Task: estimate the r2SCAN with spin–orbit coupling result for conduction electrons in ordered CaSe0.75S0.25 [P4/mmm, no. 123].
Answer: Seebeck coefficient (1e+18 cm⁻³ doping, 300 K) -497 μV/K, Seebeck coefficient (1e+19 cm⁻³ doping, 300 K) -302 μV/K, Seebeck coefficient (1e+20 cm⁻³ doping, 300 K) -126 μV/K and Seebeck coefficient (1e+21 cm⁻³ doping, 300 K) -32 μV/K

Q: What does HSE06 with spin–orbit coupling give for holes in Tl3SbS3 [R3m]?
A: The Seebeck coefficient (1e+18 cm⁻³ doping, 300 K) is 508 μV/K, the Seebeck coefficient (1e+19 cm⁻³ doping, 300 K) is 313 μV/K, the Seebeck coefficient (1e+20 cm⁻³ doping, 300 K) is 142 μV/K and the Seebeck coefficient (1e+21 cm⁻³ doping, 300 K) is 69 μV/K.

Task: estimate the r2SCAN with spin–orbit coupling result for electrons in CaAgGaF6 [P-31c].
Answer: Seebeck coefficient (1e+18 cm⁻³ doping, 300 K) -417 μV/K, Seebeck coefficient (1e+19 cm⁻³ doping, 300 K) -224 μV/K and Seebeck coefficient (1e+20 cm⁻³ doping, 300 K) -71 μV/K

Q: What does HSE06 with spin–orbit coupling give for conduction electrons in Ag2MgGeS4 [Pmn21, no. 31]?
A: The Seebeck coefficient (1e+18 cm⁻³ doping, 300 K) is -313 μV/K, the Seebeck coefficient (1e+19 cm⁻³ doping, 300 K) is -136 μV/K and the Seebeck coefficient (1e+20 cm⁻³ doping, 300 K) is -37 μV/K.

Q: What does HSE06 with spin–orbit coupling give for conduction electrons in ilmenite ZnSnO3?
A: The Seebeck coefficient (1e+18 cm⁻³ doping, 300 K) is -311 μV/K, the Seebeck coefficient (1e+19 cm⁻³ doping, 300 K) is -134 μV/K and the Seebeck coefficient (1e+20 cm⁻³ doping, 300 K) is -35 μV/K.

Task: estimate the HSE06 with spin–orbit coupling result for conduction electrons in Ag2HfAs2O6 [C2/m, no. 12].
Answer: Seebeck coefficient (1e+18 cm⁻³ doping, 300 K) -420 μV/K, Seebeck coefficient (1e+19 cm⁻³ doping, 300 K) -228 μV/K, Seebeck coefficient (1e+20 cm⁻³ doping, 300 K) -78 μV/K and Seebeck coefficient (1e+21 cm⁻³ doping, 300 K) -24 μV/K

Task: estimate the r2SCAN with spin–orbit coupling result for valence-band holes in chalcopyrite BeSnP2.
Answer: Seebeck coefficient (1e+18 cm⁻³ doping, 300 K) 462 μV/K, Seebeck coefficient (1e+19 cm⁻³ doping, 300 K) 275 μV/K, Seebeck coefficient (1e+20 cm⁻³ doping, 300 K) 126 μV/K and Seebeck coefficient (1e+21 cm⁻³ doping, 300 K) 41 μV/K

Task: estimate the HSE06 with spin–orbit coupling result for valence-band holes in ordered Sn0.5Si0.5Se2 [P-42c, no. 112].
Answer: Seebeck coefficient (1e+18 cm⁻³ doping, 300 K) 663 μV/K, Seebeck coefficient (1e+19 cm⁻³ doping, 300 K) 465 μV/K, Seebeck coefficient (1e+20 cm⁻³ doping, 300 K) 274 μV/K and Seebeck coefficient (1e+21 cm⁻³ doping, 300 K) 112 μV/K